Calculated properties

* hexagonal LaPt4Ga6 (P-6m2): r2SCAN unit-cell volume (11 atoms) 190.2 Å³
* orthorhombic LiBeBrCl2 (Cmc2_1): PBE unit-cell volume (Z = 4) 480.2 Å³
* orthorhombic ReP2 (Pnnm): PBE unit-cell volume (Z = 2) 92.28 Å³
* orthorhombic NaAs3O4Br2 (Amm2): MACE-MPA-0 (machine-learned potential) unit-cell volume 329.6 Å³, number of atoms in the cell 20
* double perovskite Ba2NiMoO6 (Fm-3m): PET-OMat-S (machine-learned potential) unit-cell volume 542.8 Å³, number of atoms in the cell 40
* orthorhombic CdCuSSe (Pmm2): MACE-MPA-0 (machine-learned potential) unit-cell volume (4 atoms) 93.50 Å³
* WMo3S8 (Pmm2): rev-vdW-DF2 unit-cell volume 214.6 Å³, number of formula units Z 1, volume per atom 17.88 Å³
* Heusler ZrRh2Sn (Fm-3m): r2SCAN unit-cell volume (16 atoms) 273.4 Å³
* cubic Nd2ZnGa (Fm-3m): r2SCAN unit-cell volume (16 atoms) 400.5 Å³
* tetragonal TiCu2Al (P4/mmm): PET-OMat-S (machine-learned potential) unit-cell volume 55.29 Å³, number of atoms in the cell 4
* cubic HfTaOs2 (Fm-3m): PBE unit-cell volume 267.4 Å³, number of atoms in the cell 16, volume per atom 16.71 Å³
* NiLuZn (P-62m): SevenNet-l3i5 (machine-learned potential) unit-cell volume (9 atoms) 155.3 Å³